DFT (LDA) predicts that gray arsenic (+3% axial strain in the [11-20] direction) (remark: doubtful: the k-mesh, or the interpolation on it, may be too coarse) has a N(E) within ~0.2 eV of EF of 0.067 states/eV per atom.